First-principles data

At the r2SCAN level, YGa3 intermetallic (space group #221) shows a volume of the conventional unit cell of 76.57 Å³ and a number of atoms in the cell of 4.
According to PBEsol, B2AsN (space group #115) has a unit-cell volume of 37.87 Å³, a number of formula units Z of 1 and a volume per atom of 9.468 Å³.
According to r2SCAN, strontium copper phosphide (SrCuP) (space group #194) has a unit cell volume of 124.1 Å³ and a number of atoms in the cell of 6.
At the r2SCAN level, titanium antimonide (Ti3Sb) (space group #221) shows a unit-cell volume (4 atoms) of 71.60 Å³ and a volume per atom of 17.90 Å³.